DFT results

Compound & Symmetry & Case & Functional & Remark & Maximum zone-center phonon frequency (no LO-TO splitting) [cm^-1] \\
\hline
SrReTeO6 & P312 & - & PBEsol & without LO-TO splitting & 703 \\
C20H14N2O8 & P-1 & P = 4 GPa & rVV10 & without LO-TO splitting & 3175 \\
MnCuYGe2 & I-4m2 & under uniaxial strain of +1.5% in the [110] direction & MACE-MPA-0 (machine-learned potential) & without LO-TO splitting & 222 \\
NH4Sn(HPO4)F & Pnma & - & r2SCAN+rVV10 & has imaginary modes; without LO-TO splitting & 3437 \\